First-principles data

Task: estimate the r2SCAN meta-GGA result for orthorhombic LaTmO3 (Pnma).
Answer: isochoric molar heat capacity at 50 K 24.0 J/(mol K), isochoric molar heat capacity at 100 K 54.0 J/(mol K), isochoric molar heat capacity at 200 K 89.0 J/(mol K), isochoric molar heat capacity at 298 K 105.0 J/(mol K), isochoric molar heat capacity at 600 K 119.0 J/(mol K) and isochoric molar heat capacity at 1000 K 122.5 J/(mol K)

Task: estimate the r2SCAN meta-GGA result for orthorhombic Mg2TiRh2 (Cmmm).
Answer: energy above hull (E_hull) 51 meV atom⁻¹, E_coh per atom 4.42 eV per atom, density of states at the Fermi level 0.32 per eV per atom, unenhanced Sommerfeld coefficient γ 3.80 mJ/(mol K²) and D_calc 5.85 g/cc